orthorhombic CsPbPO4 in Pnma
functional: r2SCAN meta-GGA
vibrational entropy (50 K): 38.5 J/(mol K)
vibrational entropy (100 K): 84.7 J/(mol K)
vibrational entropy (200 K): 151.2 J/(mol K)
vibrational entropy (298 K): 199.5 J/(mol K)
vibrational entropy (600 K): 300.3 J/(mol K)
vibrational entropy (1000 K): 383.6 J/(mol K)

orthorhombic Pb2OClF in Cmme
functional: r2SCAN meta-GGA
vibrational entropy (50 K): 32.5 J/(mol K)
vibrational entropy (100 K): 78.5 J/(mol K)
vibrational entropy (200 K): 144.5 J/(mol K)
vibrational entropy (298 K): 189.0 J/(mol K)
vibrational entropy (600 K): 273.0 J/(mol K)
vibrational entropy (1000 K): 336.0 J/(mol K)

orthorhombic Hg2BeTe3 in Cmc21
functional: r2SCAN+rVV10
vibrational entropy (50 K): 64.8 J/(mol K)
vibrational entropy (100 K): 129.0 J/(mol K)
vibrational entropy (200 K): 212.4 J/(mol K)
vibrational entropy (298 K): 267.0 J/(mol K)
vibrational entropy (600 K): 367.8 J/(mol K)
vibrational entropy (1000 K): 443.4 J/(mol K)

monoclinic CaWO4 in P2/c
functional: r2SCAN meta-GGA
vibrational entropy (50 K): 10.2 J/(mol K)
vibrational entropy (100 K): 33.0 J/(mol K)
vibrational entropy (200 K): 81.0 J/(mol K)
vibrational entropy (298 K): 121.2 J/(mol K)
vibrational entropy (600 K): 208.8 J/(mol K)
vibrational entropy (1000 K): 281.4 J/(mol K)
measured: CaWO4 (scheelite, I41/a): standard entropy = 30.2 cal/(mol K) (298 K)

orthorhombic Ca7SnN6 in Ibam
functional: r2SCAN meta-GGA
vibrational entropy (50 K): 20 J/(mol K)
vibrational entropy (100 K): 80 J/(mol K)
vibrational entropy (200 K): 214 J/(mol K)
vibrational entropy (298 K): 323 J/(mol K)
vibrational entropy (600 K): 545 J/(mol K)
vibrational entropy (1000 K): 718 J/(mol K)

monoclinic AgMnInTe3 in Cm
functional: r2SCAN+rVV10
vibrational entropy (50 K): 60.6 J/(mol K)
vibrational entropy (100 K): 128.4 J/(mol K)
vibrational entropy (200 K): 219.0 J/(mol K)
vibrational entropy (298 K): 276.0 J/(mol K)
vibrational entropy (600 K): 379.2 J/(mol K)
vibrational entropy (1000 K): 454.8 J/(mol K)

monoclinic Li4FeSbO6 in C2
functional: r2SCAN+U
vibrational entropy (50 K): 7 J/(mol K)
vibrational entropy (100 K): 36 J/(mol K)
vibrational entropy (200 K): 121 J/(mol K)
vibrational entropy (298 K): 202 J/(mol K)
vibrational entropy (600 K): 382 J/(mol K)
vibrational entropy (1000 K): 528 J/(mol K)

Tl2GeSe3 in P-1
functional: r2SCAN+rVV10
vibrational entropy (50 K): 82.2 J/(mol K)
vibrational entropy (100 K): 154.2 J/(mol K)
vibrational entropy (200 K): 244.2 J/(mol K)
vibrational entropy (298 K): 301.2 J/(mol K)
vibrational entropy (600 K): 403.8 J/(mol K)
vibrational entropy (1000 K): 480.0 J/(mol K)

monoclinic B2H6 in P21/c
functional: r2SCAN+rVV10
vibrational entropy (50 K): 10.4 J/(mol K)
vibrational entropy (100 K): 31.2 J/(mol K)
vibrational entropy (200 K): 64.0 J/(mol K)
vibrational entropy (298 K): 88.8 J/(mol K)
vibrational entropy (600 K): 153.6 J/(mol K)
vibrational entropy (1000 K): 221.6 J/(mol K)

cubic Mg3HgS4 in P-43m
functional: r2SCAN meta-GGA
vibrational entropy (50 K): 32.8 J/(mol K)
vibrational entropy (100 K): 80.8 J/(mol K)
vibrational entropy (200 K): 170.4 J/(mol K)
vibrational entropy (298 K): 237.6 J/(mol K)
vibrational entropy (600 K): 368.8 J/(mol K)
vibrational entropy (1000 K): 468.8 J/(mol K)

cubic Li2PtGa in F-43m
functional: r2SCAN meta-GGA
vibrational entropy (50 K): 13.6 J/(mol K)
vibrational entropy (100 K): 38.4 J/(mol K)
vibrational entropy (200 K): 81.6 J/(mol K)
vibrational entropy (298 K): 114.4 J/(mol K)
vibrational entropy (600 K): 178.8 J/(mol K)
vibrational entropy (1000 K): 228.8 J/(mol K)

orthorhombic Zr3GeO in Cmcm
functional: r2SCAN meta-GGA
vibrational entropy (50 K): 7.5 J/(mol K)
vibrational entropy (100 K): 36.0 J/(mol K)
vibrational entropy (200 K): 93.5 J/(mol K)
vibrational entropy (298 K): 136.5 J/(mol K)
vibrational entropy (600 K): 219.0 J/(mol K)
vibrational entropy (1000 K): 281.5 J/(mol K)

cubic Mg31NiO32 in Pm-3m
functional: r2SCAN+U
vibrational entropy (50 K): 6 J/(mol K)
vibrational entropy (100 K): 83 J/(mol K)
vibrational entropy (200 K): 454 J/(mol K)
vibrational entropy (298 K): 864 J/(mol K)
vibrational entropy (600 K): 1805 J/(mol K)
vibrational entropy (1000 K): 2579 J/(mol K)

LaInO3 in P63cm
functional: r2SCAN meta-GGA
vibrational entropy (50 K): 9.0 J/(mol K)
vibrational entropy (100 K): 32.0 J/(mol K)
vibrational entropy (200 K): 79.0 J/(mol K)
vibrational entropy (298 K): 117.5 J/(mol K)
vibrational entropy (600 K): 196.0 J/(mol K)
vibrational entropy (1000 K): 258.0 J/(mol K)

triclinic Ba2V2O7 in P-1
functional: r2SCAN meta-GGA
vibrational entropy (50 K): 31 J/(mol K)
vibrational entropy (100 K): 88 J/(mol K)
vibrational entropy (200 K): 189 J/(mol K)
vibrational entropy (298 K): 265 J/(mol K)
vibrational entropy (600 K): 428 J/(mol K)
vibrational entropy (1000 K): 560 J/(mol K)

tetragonal AgInGeSe4 in I-4
functional: r2SCAN+rVV10
vibrational entropy (50 K): 49.0 J/(mol K)
vibrational entropy (100 K): 116.9 J/(mol K)
vibrational entropy (200 K): 215.6 J/(mol K)
vibrational entropy (298 K): 280.0 J/(mol K)
vibrational entropy (600 K): 399.0 J/(mol K)
vibrational entropy (1000 K): 487.2 J/(mol K)

rhombohedral LiHoS2 in R-3m
functional: r2SCAN meta-GGA
vibrational entropy (50 K): 11.2 J/(mol K)
vibrational entropy (100 K): 37.2 J/(mol K)
vibrational entropy (200 K): 86.8 J/(mol K)
vibrational entropy (298 K): 122.0 J/(mol K)
vibrational entropy (600 K): 188.8 J/(mol K)
vibrational entropy (1000 K): 239.2 J/(mol K)

orthorhombic RbAuS in Cmcm
functional: r2SCAN+rVV10
vibrational entropy (50 K): 32.4 J/(mol K)
vibrational entropy (100 K): 65.7 J/(mol K)
vibrational entropy (200 K): 108.3 J/(mol K)
vibrational entropy (298 K): 135.9 J/(mol K)
vibrational entropy (600 K): 186.9 J/(mol K)
vibrational entropy (1000 K): 224.7 J/(mol K)

tetragonal Ti4CoBi2 in I4/mcm
functional: r2SCAN meta-GGA
vibrational entropy (50 K): 28.0 J/(mol K)
vibrational entropy (100 K): 86.8 J/(mol K)
vibrational entropy (200 K): 182.0 J/(mol K)
vibrational entropy (298 K): 246.4 J/(mol K)
vibrational entropy (600 K): 364.7 J/(mol K)
vibrational entropy (1000 K): 452.9 J/(mol K)

orthorhombic Y3MnO6 in Cmc21
functional: r2SCAN+U
vibrational entropy (50 K): 11 J/(mol K)
vibrational entropy (100 K): 45 J/(mol K)
vibrational entropy (200 K): 129 J/(mol K)
vibrational entropy (298 K): 202 J/(mol K)
vibrational entropy (600 K): 356 J/(mol K)
vibrational entropy (1000 K): 478 J/(mol K)

Ag3TaS4 in Pmn21
functional: r2SCAN meta-GGA
vibrational entropy (50 K): 76.8 J/(mol K)
vibrational entropy (100 K): 149.6 J/(mol K)
vibrational entropy (200 K): 253.6 J/(mol K)
vibrational entropy (298 K): 324.8 J/(mol K)
vibrational entropy (600 K): 458.4 J/(mol K)
vibrational entropy (1000 K): 559.2 J/(mol K)

AgCrO2 in P2/c
functional: r2SCAN+U
vibrational entropy (50 K): 6.8 J/(mol K)
vibrational entropy (100 K): 22.0 J/(mol K)
vibrational entropy (200 K): 53.2 J/(mol K)
vibrational entropy (298 K): 80.4 J/(mol K)
vibrational entropy (600 K): 140.4 J/(mol K)
vibrational entropy (1000 K): 188.8 J/(mol K)

Fe3PtN in Pm-3m
functional: r2SCAN meta-GGA
vibrational entropy (50 K): 16.5 J/(mol K)
vibrational entropy (100 K): 50.0 J/(mol K)
vibrational entropy (200 K): 106.5 J/(mol K)
vibrational entropy (298 K): 147.0 J/(mol K)
vibrational entropy (600 K): 227.0 J/(mol K)
vibrational entropy (1000 K): 289.0 J/(mol K)

monoclinic Na2Ba2B10O17(OH)2 in C2
functional: r2SCAN meta-GGA
vibrational entropy (50 K): 32 J/(mol K)
vibrational entropy (100 K): 116 J/(mol K)
vibrational entropy (200 K): 294 J/(mol K)
vibrational entropy (298 K): 452 J/(mol K)
vibrational entropy (600 K): 861 J/(mol K)
vibrational entropy (1000 K): 1242 J/(mol K)